Ra2TeH2 in I4/mmm; r2SCAN; unit cell volume: 295.8 Å³; number of formula units Z: 2